At the PBEsol level, V5MoFe4 intermetallic (space group P4/mmm) (remark: doubtful) shows a net magnetic moment of 2.46 μB/formula unit.

At the r2SCAN+rVV10 level, the rubidium cadmium ruthenium chloride RbCdRuCl6 (space group C2) shows a net magnetic moment of 1.00 μB/formula unit.

According to rev-vdW-DF2, Cl3GeLi (space group R3c) has a net magnetic moment of 0.00 μB/formula unit.

According to r2SCAN+rVV10, Cs2PtSe4 (space group C2/m) has a net magnetic moment of 0.00 μB/formula unit.

At the HSE06 level, the actinium zinc nitride AcZn3N3 (space group P63/mmc) shows a net magnetic moment of 0.00 μB/formula unit.

According to r2SCAN, BiGe16Hf15 (space group Cm) has a net magnetic moment of 0.00 μB/formula unit.

According to r2SCAN+U+rVV10, the lanthanum copper oxide La2Cu2O5 (space group Cmcm) has a net magnetic moment of 0.00 μB/formula unit.

At the HSE06 level, Ca2VO3 (space group P-3m1) shows a net magnetic moment of 0.00 μB/formula unit.

According to r2SCAN, ThPtAu2 (space group Pmmn) has a net magnetic moment of 0.00 μB/formula unit.

According to r2SCAN, V2WCr2 intermetallic (space group Cmcm) has a net magnetic moment of 0.48 μB/formula unit.

According to PBEsol, Fe5Pt3Ni2 (space group P4/mmm) (remark: another spin order may be lower) has a net magnetic moment of 15.92 μB/formula unit.

At the r2SCAN level, Dy2Fe14Al3 intermetallic (space group R3m) (remark: 4f moments left out) shows a net magnetic moment of 34.38 μB/formula unit.

At the WC level, CoNi3B2 (space group Fmm2) (remark: other calculations of this phase find no net moment) shows a net magnetic moment of 0.70 μB/formula unit.

According to r2SCAN, the gadolinium bismuth oxide GdBi3O6 (space group C2/c) has a net magnetic moment of 0.00 μB/formula unit.

At the r2SCAN level, the thorium titanium silicide ThTiSi3 (space group P63/mmc) shows a net magnetic moment of 0.00 μB/formula unit.

According to r2SCAN, the calcium silver palladium fluoride Ca7Ag24PdF48 (space group Cm) (remark: the magnetic order is undecided) has a net magnetic moment of 8.0 μB/formula unit.

According to r2SCAN, the scandium vanadium boride ScV2B6 (space group P6/mmm) has a net magnetic moment of 0.00 μB/formula unit.

At the r2SCAN+rVV10 level, the yttrium bismuth oxide Y2BiO (space group P4/nmm) shows a net magnetic moment of 0.00 μB/formula unit.

At the r2SCAN+U level, GeMnO4 (space group I41md) shows a net magnetic moment of 0.00 μB/formula unit.

At the r2SCAN level, As8Te3 (space group R-3m) shows a net magnetic moment of 0.00 μB/formula unit.

At the r2SCAN level, the potassium manganese zirconium sulfide K3MnZr2S6 (space group C2/m) shows a net magnetic moment of 0.00 μB/formula unit.

According to PBE+U, the cesium gadolinium cadmium telluride CsGdCdTe3 (space group Cmcm) has a net magnetic moment of 0.00 μB/formula unit.

According to r2SCAN, the titanium tantalum silicide TiTa3Si2 (space group P21/m) has a net magnetic moment of 0.00 μB/formula unit.

At the LDA level, Rb2K(TeO3)F (space group Cm) shows a net magnetic moment of 0.00 μB/formula unit.

According to HSE06, the calcium samarium technetium oxide Ca3Sm2Tc3O12 (space group P-1) (remark: 4f moments left out) has a net magnetic moment of 3.0 μB/formula unit.

According to r2SCAN+U+rVV10, the cesium potassium copper bromide CsKCuBr4 (space group P21/m) has a net magnetic moment of 0.00 μB/formula unit.

According to HSE06, Ga11NO15 (space group P1) has a net magnetic moment of 0.00 μB/formula unit.

At the r2SCAN level, the strontium iridium germanide SrIr4Ge2 (space group P42/mnm) shows a net magnetic moment of 0.00 μB/formula unit.

According to AM05, CrTaN2 (space group Cm) (remark: not the ground state) has a net magnetic moment of 1.70 μB/formula unit.

At the r2SCAN level, Be3Ti (space group R-3m) shows a net magnetic moment of 0.91 μB/formula unit.

At the r2SCAN level, the niobium ruthenium arsenide NbRuAs (space group Ima2) shows a net magnetic moment of 0.1 μB/formula unit.

At the r2SCAN level, LaZnGa intermetallic (space group Pnma) shows a net magnetic moment of 0.00 μB/formula unit.